Calculated properties

With HSE06, we obtain for Mg₂ScAu (space group F4̄3m) a formation energy of -0.44 eV per atom.

Calculations on MgV₄O₉ (space group P4/n) (for T = 300 K) with r2SCAN+U yield a frequency below which heat is carried in 100 nm grains (50%) of 252 cm-1 and a frequency below which heat is carried in 100 nm grains (90%) of 621 cm-1.

Calculations on SrSnO₃ (strontium stannate) (space group Imma) with HSE06 yield an onset of strong absorption (10 per μm) of 4.945 eV, a reflectance at 589 nm of 9.513 %, a refractive index at 589 nm of 1.892, an extinction coefficient at 589 nm of 0.000, a refractive index at 193 nm of 2.080 and an extinction coefficient at 193 nm of 0.240.

Calculations on the point defect Ca_Cu in chalcopyrite copper gallium sulfide (substituted fraction x = 1/10) with r²SCAN yield a substitution energy of -0.82 eV.

Calculations on C₇H₅LaO₇S (space group P1̄) with r2SCAN+rVV10 yield a hole mass (at 12° from [1−1−1]) of 5.9 m_e, a hole mass (at 17° from [111]) of 10 m_e and a hole mass (at 16° from [01−1]) of 31 m_e.

With r²SCAN, we obtain for Ba₂NpRuO₆ (space group Fm3̄m) a sizes of spin moments (with spin-orbit coupling, Np) of 1.20 μB, a sizes of spin moments (with spin-orbit coupling, Ru) of 0.27 μB and a net spin moment (with spin-orbit coupling) of 0.91 μB per formula unit.

With r2SCAN+rVV10, we obtain for a film of orthorhombic TiP₂S₆(100) on orthorhombic ZnGeN₂(010) a work of separation of 0.65 J/m², a shortest distance across of 1.64 Å and an interface dipole of -0.25 eV.

Calculations on Bi₃SbTe₆ (space group P2₁/m) with r²SCAN yield a net magnetic moment of 0.00 μB per atom.

With r²SCAN, we obtain for YMgRh₄Al₂ (space group P4/mmm) an interband ε2 (0.5 eV) of 27, an interband ε2 (0.75 eV) of 31, an interband ε2 (1 eV) of 31, an interband ε2 (1.25 eV) of 30, an interband ε2 (1.5 eV) of 24 and an interband ε2 (2 eV) of 21.

With r²SCAN, we obtain for LaCu₄Ge₂ (space group Cmmm) a reflectance (450 nm) of 47 %, a reflectance (550 nm) of 53 %, a reflectance (633 nm) of 54 % and a reflectance (650 nm) of 55 %.

Calculations on CrFe₂Te₄ (space group C2/m) with MACE-MPA-0 (machine-learned potential) yield a formation energy of -0.06 eV per atom.

With r²SCAN, we obtain for Ba₂Ru₇O₁₈ (space group P1̄) a mean phonon frequency (Ba) of 90 cm-1, a mean phonon frequency (Ru) of 250 cm-1 and a mean phonon frequency (O) of 442 cm-1.

With Boltzmann equation in r2SCAN, we obtain for CuMg2AlSe4 (space group I-42m) a share of the lattice thermal conductivity that is tunnelling between modes at 300 K by the Boltzmann equation in r2SCAN of 2.42 %, a ratio of the best direction's lattice thermal conductivity to the worst's at 300 K by the Boltzmann equation in r2SCAN of 1.04, a lattice thermal conductivity in its worst direction at 300 K by the Boltzmann equation in r2SCAN of 5.42 W/(m K), a mean width of the phonons, as a share of their frequency, at 300 K by the Boltzmann equation in r2SCAN of 1.82 % and a mean lattice thermal conductivity in r2SCAN at 300 K of 5.5 W/(m K).

With r²SCAN, we obtain for La₄Sc (space group I4/mmm) (remark: metallic, and in good metals electrons carry most of the heat) a bulk over shear modulus of 1.39, a longitudinal sound speed of 3.02 km/s, a transverse sound speed of 1.83 km/s, a mean sound speed of 2.02 km/s, a Debye temperature of 183 K and a minimum lattice thermal conductivity of 0.34 W/(m K).

With r²SCAN, we obtain for GaAsO₄ (gallium arsenate) (space group I4₁md) a mean phonon frequency (Ga) of 249 cm-1, a mean phonon frequency (As) of 296 cm-1 and a mean phonon frequency (O) of 513 cm-1.

With r2SCAN+U, we obtain for Na₂Mn₂CrO₆ (space group C2) a Curie Weiss temperature of 23 K.